Simulation summary

[PBEsol] BaPbSn2O6 (Pmm2): unit cell volume = 139.6 Å³, number of atoms in the cell = 10, volume per atom = 13.96 Å³
[r²SCAN] WCu3Si8P12 (P1): unit cell volume (24 atoms) = 434.9 Å³
[PBE] ScTaH2 (#47): unit cell volume (4 atoms) = 46.06 Å³
[r²SCAN] Ca3Sn2Cu2As4 (#164): unit cell volume (11 atoms) = 260.8 Å³, volume per atom = 23.71 Å³
[r2SCAN+rVV10] MgZn3Se4 (#121): unit cell volume = 373.1 Å³, number of formula units Z = 2
[PBEsol] V3Cu2 (#139): unit cell volume (Z = 2) = 123.3 Å³
[r²SCAN] BaZnCm2O5 (I4/mcm): unit cell volume (36 atoms) = 520.2 Å³
[r²SCAN] MgIrSn4 (#140): unit cell volume = 536.6 Å³, number of atoms in the cell = 24
[r²SCAN] Li2SrMn2N2 (#141): unit cell volume (28 atoms) = 401.2 Å³
[r²SCAN] Sr3YScAs4 (Pnma): unit cell volume (Z = 4) = 1062 Å³
[PET-OMat-S (machine-learned potential)] VRu3 (Imm2): unit cell volume = 109.4 Å³, number of atoms in the cell = 8, volume per atom = 13.67 Å³
[HSEsol] Ba2InSbSe5 (#36): unit cell volume = 1053 Å³, number of formula units Z = 4
[PBE] InNa3O2 (#47): unit cell volume = 107.9 Å³, number of formula units Z = 1, volume per atom = 17.98 Å³
[r2SCAN+U] Na3Fe2(PO4)3 (#15): unit cell volume = 952.8 Å³, number of formula units Z = 4, volume per atom = 11.91 Å³
[r²SCAN] NaBa4SiS4 (#82): unit cell volume (Z = 8) = 2537 Å³, volume per atom = 31.71 Å³
[r2SCAN+rVV10] InSnNb2S4 (#156): unit cell volume (Z = 1) = 166.7 Å³